Computed values

Task: estimate the r2SCAN+U result for a (01-12) slab of rhombohedral Ba6Ni5O15 [R32, #155] (outermost layer O (out of BaO), subsurface O, Ni, O, 2 Ba (out of Ba2O) and 2 O).
Answer: energy of occupied surface states above the valence band maximum 0.24 eV, empty surface state depth below EC 0.60 eV and mean in-plane tensile surface stress 0.8 N/m

Task: estimate the r²SCAN result for a (1 1 4) slab of triclinic Nd4PdO7 [P-1, #2] (outermost layer O, subsurface Nd4PdO5) (remark: 4f levels left out).
Answer: energy of occupied surface states above the valence band maximum 0.46 eV, empty surface state depth below EC 0.17 eV and mean in-plane tensile surface stress 1.3 N/m

Q: What does r²SCAN give for a (1 0 2) slab of tetragonal Lu2MoO6 [I-42m, #121] (outermost layer O (out of LuO2), subsurface LuO (out of LuO2) and MoO2)?
A: The energy of occupied surface states above the valence band maximum is 0.20 eV, the empty surface state depth below EC is 0.24 eV and the mean in-plane tensile surface stress is 2.0 N/m.

Q: What does r²SCAN give for a (0 0 1) slab of orthorhombic SrEr2O4 [Pnma, #62] (outermost layer O, subsurface O and Sr) (remark: 4f levels left out)?
A: The energy of occupied surface states above the valence band maximum is 0.27 eV, the empty surface state depth below EC is 0.55 eV and the mean in-plane tensile surface stress is -0.3 N/m.

Q: What does r²SCAN give for a (0 0 1) slab of monoclinic SrVHTeO6 [P21/c, #14] (outermost layer O, subsurface O and Sr)?
A: The energy of occupied surface states above the valence band maximum is 0.10 eV and the mean in-plane tensile surface stress is 0.6 N/m.

Q: What does r²SCAN give for a (1 1 0) slab of orthorhombic MgZr2O5 [Cmcm, #63] (outermost layer 2 O, subsurface O)?
A: The energy of occupied surface states above the valence band maximum is 0.30 eV and the mean in-plane tensile surface stress is 1.3 N/m.

Task: estimate the r2SCAN+U result for a (2 1 0) slab of cubic NiHfF6 [Fm-3m, #225] (outermost layer F (out of NiHfF4), subsurface half a layer of F, NiHfF3 (out of NiHfF4) and 2 F).
Answer: energy of occupied surface states above the valence band maximum 0.12 eV, empty surface state depth below EC 1.54 eV and mean in-plane tensile surface stress 0.4 N/m

Q: What does r²SCAN give for the (001) surface of CaCuF4 [I4/mcm] (ending in half a plane of Cu over 2 F)?
A: The energy of occupied surface states above the valence band maximum is 0.42 eV and the mean in-plane tensile surface stress is -1.7 N/m.